Calculated properties

crystal & symmetry & case & functional & remark & result \\
\hline
VIrCuGa(110) slab & F4̄3m, no. 216 & slab thickness = 6.3 Å & DFT-r2SCAN & doubtful: the cells may be in different spin or electronic states, so their differences needn't come from the stated change & surface energy 1.89 J/m² \\
La₂AgPtO₆ & C2/m, no. 12 & - & DFT-r2SCAN & - & Neel temperature 56 K; mean field temperature 98 K; Curie Weiss temperature 41 K; magnon bandwidth 88 meV; fastest magnon speed 24 km/s \\